Calculated properties

At the r²SCAN level, Sc₃NiAl₃Ge₂ (P6̄2m, #189) shows an absorption of a small sphere in water (400 to 700 nm) of 12 μm²/μm³ and an absorption of a small sphere in water (700 to 1350 nm) of 4.3 μm²/μm³.

At the r²SCAN level, K2LiAlCl6 (Fm-3m) shows a volume of 23.2 Å³/atom.

According to r2SCAN+rVV10 with HSE06 band edges, monolayer GaS on an Ag(111) electrode (remark: this method failed a lab check: a barrier's change between two contacts, against spectra) has an electron barrier of 0.486 eV and a hole barrier of 2.789 eV.

According to r2SCAN+rVV10, C15H11CuN11 (P-1) has an other spins edge below the valence band top of 0.01 eV and an other spins edge above the conduction band bottom of 0.63 eV.

At the r2SCAN with HSE06 band edges level, N_O in barium trimolybdate (P2₁/c, #14) (4e (0.37, 0.12, 0.11)) shows a unpaired electrons (charge +3) of 0.00, a unpaired electrons (charge +2) of 1, a unpaired electrons (charge +1) of 0.00 and a unpaired electrons (charge -1) of 0.00.

At the r²SCAN level, ordered GaP₀.₂₅As₀.₅Sb₀.₂₅ (R3m, #160) (remark: doubtful: the gap is so narrow that the bands may be crossed or inverted) shows a calculated smallest direct gap of 0.060 eV.

At the r²SCAN level, Na₂Dy₂B₂TeO₁₀ (P2₁/c, #14) (remark: 4f levels left out) shows a gap slope with pressure of 36.8 meV/GPa, a calculated gap slope with log volume of -3.97 eV, a calculated least direct gap slope with log volume of -3.31 eV and a hydrostatic bulk modulus of 108 GPa.

According to r2SCAN shifted to the HSE06 gap, Mg₂AuInS₄ (I4̄2m, #121) has a calculated onset above band gap of 0.04 eV, an onset of direct absorption at 10 per μm of 3.28 eV, a direct absorption at 589 nm of 0.00 per μm and an efficiency of an ideal solar cell 0.5 μm thick by direct absorption of 18.0 %.